Q: What does r2SCAN give for monoclinic ordered GaP0.6As0.4 [C2, #5] (under biaxial strain of -1% in the (010) plane)?
A: The maximum first-shell P–neighbour separation r_max is 2.362 Å and the strain along the (010) plane normal is 0.819 %.

Task: estimate the r2SCAN+rVV10 result for Si3N4(10-10) (P63/m) with a Fe(100) (Im-3m) overlayer (remark: this method failed a lab check: work of separation).
Answer: work of separation per unit area 2.81 J/m^2

Q: What does r2SCAN give for the XPS Ge 3d signal of tetragonal GeS2 [I-42d, #122] (reference: germanium, in space group 227)?
A: The binding energy relative to the valence band maximum is 29.52 eV, the core-level binding energy shift is 0.16 eV, the initial-state contribution to the binding energy shift is -0.34 eV and the core-level shift due to final-state effects is 0.50 eV.

Q: What does r2SCAN give for the (210) facet of ullmannite-type PdSbS [P213, #198] (outermost layer S (out of Sb2S2), subsurface half a layer of Pd, Sb2S (out of Sb2S2) and Pd)?
A: The S surface-atom displacement along the outward normal, referenced to the slab center is -0.09 Å.

Q: What does r2SCAN+D3(BJ) give for AgS2TaO7 [Cmcm]?
A: The absorption edge at α = 10 μm⁻¹ is 4.176 eV, the reflectance at 589 nm is 12.51 %, the refractive index at 589 nm is 2.094, the optical constant k at λ = 589 nm is 0.000, the refractive index at 193 nm is 1.885 and the optical constant k at λ = 193 nm is 1.083.

When CuSeO3 (phase not stated) is measured, the band gap is 3.9 eV.
Task: estimate the HSE06 result for orthorhombic perovskite CuSeO3.
Answer: theoretical band-gap energy 3.11 eV

Task: estimate the r2SCAN + SOC result for Bi2Te3 [R3m] (remark: The undoped crystal's own electrons and holes change the coefficient by 10 μV/K or more up to 10¹⁸ per cm³ at 300 K, up to 10²⁰ at 600 K and up to 10²⁰ at 900 K, and the second set's often at heavier doping and lower temperature too. Those values, of which some even have their sign reversed, hang on the gap, and on giving electrons and holes the same relaxation time. r2SCAN usually makes a gap too narrow. HSE06 gives these bands a gap of 0.25 eV).
Answer: intrinsic Seebeck coefficient at 300 K -147 μV K⁻¹, intrinsic Seebeck coefficient at 600 K -80 μV K⁻¹ and intrinsic Seebeck coefficient at 900 K -50 μV K⁻¹

Task: estimate the PBEsol result for a sheet of GeBiSbS4.
Answer: formation energy per atom -0.26 eV atom⁻¹

Experiment gives SiO2 (I-42d) a = 5.07, c = 7.17 Å (β-cristobalite). Experiment gives SiO2 (amorphous, fused quartz) a density of 2200 kg/m³ (298 K).
Task: estimate the r2SCAN result for beta-cristobalite SiO2 [I-42d, #122].
Answer: mass density 2.215 g/cm3, mean nearest-neighbour distance 1.613 Å, unit-cell parameter a 4.960 Å, c 7.324 Å and mean interatomic distance between oxygen and its 2 nearest neighbouring atoms 1.613 Å

Task: estimate the r2SCAN result for YBi15Ti12O48 [P1].
Answer: effective mass of holes at 7° to the b-axis 1.9 m_0 and m* of holes at 7° from the a-axis 5.2 m_0

Task: estimate the r2SCAN result for orthorhombic Al2SnO4 [Ama2, #40] (absolute temperature 600 K).
Answer: lattice thermal conductivity κL 2.8 W/(m·K), κL (isotopically pure) 2.8 W/(m·K), polycrystalline lattice thermal conductivity (100 nm grain size) 2.3 W/(m·K), thermal diffusivity due to phonons 1.0 mm²/s, heat capacity at constant volume (Cv) 2.64 MJ/(m³ K) and anharmonic phonon linewidth as a percentage of phonon frequency (weighted by heat capacity) 3.5

Task: estimate the r2SCAN result for monoclinic Ca4Cu2Ga3 [C2/m, #12].
Answer: per-atom electron population of the occupied Cu(3d) states 9.7, EF-referenced center of mass of the occupied Cu 3d partial DOS -3.39 eV, per-atom electron population of the occupied Ga(4s) states 1.5, EF-referenced center of mass of the occupied Ga 4s partial DOS -6.14 eV, per-atom electron population of the occupied Ga(4p) states 3.0 and EF-referenced center of mass of the occupied Ga 4p partial DOS -2.26 eV